{"formula": "KB3H8", "sg": "P21/m", "xc": "r2SCAN + spin-orbit coupling", "valence-band spin splitting [meV]": 0.00, "linear spin-splitting coefficient for holes [eV Å]": 0.00, "SOC-induced conduction-band spin splitting [meV]": 0.00, "linear spin-splitting coefficient of the conduction band [eV Å]": 0.00}
{"formula": "La4O4BrCl3", "sg": "P4mm", "xc": "r2SCAN + spin-orbit coupling", "valence-band spin splitting [meV]": 0.00, "SOC-induced conduction-band spin splitting [meV]": 0.00}